Computed values

InSn (No. 129), 4:4 superlattice
functional: LDA
electronic density of states near the Fermi level (within about 0.4 eV): 0.519 states/eV per atom

La4ScMg3 (P4/mmm)
functional: r2SCAN
ΔH_f: -0.06 eV/atom